DFT results

| Compound | Space group | Functional | Result |
|---|---|---|---|
| SrZnCdGeSi | C2 | HSE06 | unit-cell volume 217.2 Å³; number of formula units Z 2 |
| LaAl | Pm-3m, No. 221 | PBE | unit-cell volume (2 atoms) 55.06 Å³ |
| Ga2Al2N3P | Cmm2, No. 35 | r²SCAN | unit-cell volume (Z = 2) 207.6 Å³ |
| HfPtO4 | I41md | MS-B86bl | unit-cell volume (24 atoms) 285.8 Å³; volume per atom 11.91 Å³ |